Computed values

r²SCAN + spin-orbit coupling run on ErAgPb (P-62m), hole-type charge carriers (remark: The undoped crystal's own electrons and holes change the coefficient by 10 μV/K or more up to 10²⁰ per cm³ at 300 K, up to 10²¹ at 600 K and up to 10²¹ at 900 K, and the second set's often at heavier doping and lower temperature too. Those values, of which some even have their sign reversed, hang on the overlap, and on giving electrons and holes the same relaxation time. r2SCAN can close a real gap. In the DFT code and without spin-orbit coupling, HSE06 gives these bands no gap) finished: largest ratio of power factor to scattering time at room temperature = 3.9 ×10¹⁰ W/(m K² s), largest ratio of power factor to scattering time at 600 K = 8.9 ×10¹⁰ W/(m K² s), largest ratio of power factor to scattering time at 900 K = 12 ×10¹⁰ W/(m K² s)
r²SCAN + spin-orbit coupling run on MgCdTe2 (I-42d), electrons finished: largest ratio of power factor to scattering time at room temperature = 1.6 ×10¹⁰ W/(m K² s), largest ratio of power factor to scattering time at 600 K = 4.3 ×10¹⁰ W/(m K² s), largest ratio of power factor to scattering time at 900 K = 8.7 ×10¹⁰ W/(m K² s)
r²SCAN + spin-orbit coupling run on K3BaCu7S6 (C2/m), hole-type charge carriers (remark: The undoped crystal's own electrons and holes change the coefficient by 10 μV/K or more up to 10¹⁸ per cm³ at 300 K, up to 10¹⁹ at 600 K and up to 10²⁰ at 900 K, and the second set's often at heavier doping and lower temperature too. Those values, of which some even have their sign reversed, hang on the gap, and on giving electrons and holes the same relaxation time. r2SCAN usually makes a gap too narrow. HSE06 gives these bands a gap of 1.12 eV) finished: largest ratio of power factor to scattering time at room temperature = 8.4 ×10¹⁰ W/(m K² s), largest ratio of power factor to scattering time at 600 K = 19 ×10¹⁰ W/(m K² s), largest ratio of power factor to scattering time at 900 K = 25 ×10¹⁰ W/(m K² s)
HSE06 + spin-orbit coupling run on pyrochlore yttrium dititanate (Fd-3m), electron carriers finished: maximum S²σ/τ at room temperature for abs(S) ≥ 100 μV/K = 7.4 ×10¹⁰ W/(m K² s)
HSE06 + spin-orbit coupling run on Ba4Nb2WO12 (R3m), electron carriers finished: maximum S²σ/τ at room temperature for abs(S) ≥ 100 μV/K = 4.5 ×10¹⁰ W/(m K² s)
r²SCAN + spin-orbit coupling run on Cu2HgSnTe4 (I-42m), holes (remark: The undoped crystal's own electrons and holes change the coefficient by 10 μV/K or more up to 10²⁰ per cm³ at 300 K, up to 10²⁰ at 600 K and up to 10²⁰ at 900 K, and the second set's often at heavier doping and lower temperature too. Those values, of which some even have their sign reversed, hang on the overlap, and on giving electrons and holes the same relaxation time. r2SCAN can close a real gap. HSE06 gives these bands a gap of 0.19 eV) finished: maximum S²σ/τ at 900 K for abs(S) ≥ 100 μV/K = 32 ×10¹⁰ W/(m K² s)
HSE06 + spin-orbit coupling run on BeCdSn2As4 (I-4), electrons finished: maximum S²σ/τ at room temperature for abs(S) ≥ 100 μV/K = 2.9 ×10¹⁰ W/(m K² s), maximum S²σ/τ at 600 K for abs(S) ≥ 100 μV/K = 14 ×10¹⁰ W/(m K² s), maximum S²σ/τ at 900 K for abs(S) ≥ 100 μV/K = 35 ×10¹⁰ W/(m K² s)
HSE06 + spin-orbit coupling run on NbPtGa (F-43m), hole-type charge carriers finished: maximum S²σ/τ at room temperature for abs(S) ≥ 100 μV/K = 21 ×10¹⁰ W/(m K² s)